{"formula": "Ga₃Ir₄Mg", "sg": "R3̄m", "case": "193Ir Mössbauer spectrum", "xc": "r2SCAN", "mean isomer shift δ with respect to metallic iridium [mm/s]": -1.05}
{"formula": "Ir₃Rh₅", "sg": "Pmm2", "case": "193Ir Mössbauer spectrum", "xc": "r2SCAN", "mean isomer shift δ with respect to metallic iridium [mm/s]": 0.44}